Computed values

Compound & Space group & System & Method & Remark & Result \\
\hline
(010)-oriented Zn2Mg2Se3Te surface & Cm, no. 8 & 10.4 Å thick layer & r2SCAN+D3(BJ) & - & surface formation energy 0.56 J m-2 \\
YPt7Sn2P2 & I4/mmm & - & r2SCAN & - & Vzz(Y) -1.61 ×10²¹ V/m²; η of the EFG at Y 0.00; Vzz(Sn) -4.46 ×10²¹ V/m²; η of the EFG at Sn 0.00; Vzz(P) -3.30 ×10²¹ V/m²; η of the EFG at P 0.00 \\
Pd2AuIn2 intermetallic & Cmc21, no. 36 & - & r2SCAN & - & number of electrons in occupied 4d states per Pd atom 9.4; mean energy of the filled palladium 4d states measured from the Fermi level -2.88 eV; number of electrons in occupied 5d states per Au atom 9.6; mean energy of the filled gold 5d states measured from the Fermi level -5.04 eV; number of electrons in occupied 5s states per In atom 1.2; mean energy of the filled indium 5s states measured from the Fermi level -6.04 eV \\
Au2RbKCs2P2 & Pm, no. 6 & P = 8 GPa & PBEsol & without LO-TO splitting & highest Γ-point phonon frequency 358 1/cm \\
Rb3Sc2HfTe6 & C2/m & - & r2SCAN+rVV10 & - & g(EF) 0.45 per eV per atom \\
Ruddlesden–Popper In2La2BaO7 & - & barium monovacancy & r2SCAN with HSE06 band edges & - & charge-state transition level (-1/-2) referenced to the VBM 0.82 eV; charge-state transition level (-1/-2) under the CBM 3.26 eV \\
Ta4VWMn2 & P4/mmm & 2 + 2 superlattice & SevenNet-0 (machine-learned potential) & - & volume 15.3 Å³ per atom \\
non-crystalline La2O3 & - & hydrogen substituting for oxygen, ⟨…⟩ over sites & HSE06 & this method missed its lab check; a learned potential made the glass & E_vert(0→+1) referenced to the valence band maximum 3.23 eV; unrelaxed charge transition level, energy below E_CBM, 0 → +1 in the 0 geometry 1.54 eV \\